{"formula": "Fe2Ti2Ba2As4O", "sg": "I4/mmm", "xc": "CHGNet 0.3.0 (machine-learned potential)", "unit cell volume [Å³]": 448.2, "number of atoms in the cell": 22}
{"formula": "In5N2P3", "sg": "Cm", "xc": "PBEsol", "remark": "doubtful: it relaxed to a cell whose proportions differ from the given one's by over 8%", "volume of the conventional unit cell (20 atoms) [Å³]": 423.7}
{"formula": "AlCdAgTe3", "sg": "Cm", "xc": "PBEsol", "unit cell volume [Å³]": 375.9, "number of formula units Z": 2}
{"formula": "K2SCl4I2", "sg": "I4/mmm", "xc": "PET-OMat-S (machine-learned potential)", "conventional cell volume (18 atoms) [Å³]": 583.4, "volume per atom [Å³]": 32.41}
{"formula": "AuLiTe4", "sg": "P2/c", "xc": "r2SCAN+rVV10", "cell volume (12 atoms) [Å³]": 346.4, "volume per atom [Å³]": 28.87}
{"formula": "LaCoPtSi2", "sg": "I-4m2", "xc": "PBEsol", "unit cell volume [Å³]": 167.7, "number of formula units Z": 2}
{"formula": "GaAu3Ca4", "sg": "Pmm2", "xc": "r2SCAN", "volume of the conventional unit cell (8 atoms) [Å³]": 203.0}
{"formula": "NiPtFeMn", "sg": "Pmm2", "xc": "PET-OMat-S (machine-learned potential)", "unit cell volume (4 atoms) [Å³]": 52.44}
{"formula": "RuHfZnO6", "sg": "P-421m", "xc": "r2SCAN+rVV10", "unit cell volume [Å³]": 205.2, "number of atoms in the cell": 18, "volume per atom [Å³]": 11.40}
{"formula": "EuO (europium monoxide)", "sg": "Fm-3m", "xc": "PET-OMATPES (a learned potential that was trained on r2SCAN), at its own relaxed structure and not DFT's", "cell volume (8 atoms) [Å³]": 127.5}
{"formula": "HfCs2Te3", "sg": "C2/c", "xc": "r2SCAN+rVV10", "cell volume V (Z = 4) [Å³]": 1051}
{"formula": "Ni2PdPtFe2", "sg": "P4/mmm", "xc": "r2SCAN", "conventional cell volume (6 atoms) [Å³]": 76.25}
{"formula": "AlRuMo4N2", "sg": "P-6m2", "xc": "r2SCAN", "unit-cell volume (Z = 1) [Å³]": 100.4}
{"formula": "AsSI (arsenic sulfoiodide)", "sg": "P21/m", "xc": "vdW-DF3-opt1", "volume of the unit cell (Z = 2) [Å³]": 171.3, "volume per atom [Å³]": 28.55}
{"formula": "MnMgPCl", "sg": "R3m", "xc": "LDA", "remark": "not the ground state; doubtful", "volume of the unit cell (hexagonal axes, Z = 3) [Å³]": 209.9}
{"formula": "Nb3AlN2", "sg": "P63/mmc", "xc": "r2SCAN", "unit-cell volume (Z = 2) [Å³]": 157.5}
{"formula": "Mg4GeSe5", "sg": "I4/m", "xc": "HSE06", "cell volume V (20 atoms) [Å³]": 417.7}
{"formula": "CrBa4O5", "sg": "Cmcm", "xc": "r2SCAN+U+rVV10", "cell volume [Å³]": 772.4, "number of atoms in the cell": 40, "volume per atom [Å³]": 19.31}
{"formula": "Al2LaSi2", "sg": "P-3m1", "xc": "r2SCAN", "volume of the conventional unit cell [Å³]": 108.9, "number of formula units Z": 1}
{"formula": "ZrTaHf2", "sg": "Fm-3m", "xc": "MACE-MPA-0 (machine-learned potential)", "unit-cell volume (Z = 4) [Å³]": 342.6}
{"formula": "Ir3TeBr7", "sg": "R3m", "xc": "r2SCAN+rVV10", "cell volume V (hexagonal axes, 33 atoms) [Å³]": 872.9}
{"formula": "tetragonal potassium superoxide", "sg": "I4/mmm", "xc": "PBE0", "unit cell volume (Z = 2) [Å³]": 106.4}
{"formula": "Mo2Co3Si", "sg": "P63/mmc", "xc": "r2SCAN", "conventional cell volume (Z = 2) [Å³]": 142.8}
{"formula": "Zr3Si3N8", "sg": "R3", "xc": "PET-OMAD-S (machine-learned potential)", "unit cell volume (hexagonal axes) [Å³]": 490.3, "number of atoms in the cell": 42, "volume per atom [Å³]": 11.67}